formula  space group  functional  result
SiSnO4  Pmn21  DFT-PBE  unit cell volume 122.8 Å³; number of formula units Z 2
BiNaO₂  C2/c  r2SCAN+rVV10  cell volume V 241.9 Å³; number of atoms in the cell 16